formula	functional	E_coh [eV atom⁻¹]
langasite-type Ca3Ga3TaSi2O14	DFT (r2SCAN)	6.00